Calculated properties

Within r2SCAN meta-GGA, Y2Zr3O9 in P1 is found to have a conventional cell volume of 350.3 Å³, a number of atoms in the cell of 28 and a volume per atom of 12.51 Å³.
Within DFT (PBEsol), ordered Al0.25In0.75N in P-43m is found to have a conventional cell volume of 112.6 Å³ and a number of atoms in the cell of 8.
Sr3CaZn4 in P4/mmm was studied in r2SCAN meta-GGA, where its unit cell volume equals 224.4 Å³ and its number of formula units Z equals 1.
LaCoAl5 in P4/mmm was studied in AM05, where its cell volume V (7 atoms) equals 126.7 Å³.
Within DFT (PBEsol), SrPb3S4 in Cmmm is found to have a unit cell volume of 416.3 Å³, a number of formula units Z of 2 and a volume per atom of 26.02 Å³.
CrS in C2/c was studied in OFR2, where its unit cell volume equals 120.7 Å³ and its number of formula units Z equals 4.
Within rev-vdW-DF2, TiS2Br2 in C2/m is found to have a unit cell volume of 480.1 Å³ and a number of formula units Z of 4.
Ta2Pt3Se8 in Pbam was studied in r2SCAN meta-GGA, where its volume of the unit cell (Z = 2) equals 607.4 Å³.
LiMn3Cr2O8 in Cm was studied in r2SCAN+U, where its unit-cell volume (Z = 2) equals 293.2 Å³ and its volume per atom equals 10.47 Å³.
Within HSEsol, Tl2GeTe3 in Pnma is found to have a unit-cell volume (48 atoms) of 1512 Å³.
TbRhSi3 in I4mm was studied in r2SCAN meta-GGA, where its unit cell volume equals 168.6 Å³ and its number of atoms in the cell equals 10.
Sr2ZrPbO6 in P4/mmm was studied in DFT-LDA, where its conventional cell volume (Z = 1) equals 142.2 Å³.
Within r2SCAN meta-GGA, LaFeH7 in R3m is found to have a unit cell volume (hexagonal axes, Z = 3) of 208.2 Å³.
Within r2SCAN meta-GGA, BaMn2Sn2 in I4/mmm is found to have a unit cell volume of 265.8 Å³ and a number of formula units Z of 2.
TaRuCu4 in F-43m was studied in optB86b-vdW, where its volume of the conventional unit cell equals 304.0 Å³ and its number of atoms in the cell equals 24.
L12-ordered Au3Cu was studied in SG4, where its cell volume V equals 62.47 Å³, its number of atoms in the cell equals 4 and its volume per atom equals 15.62 Å³.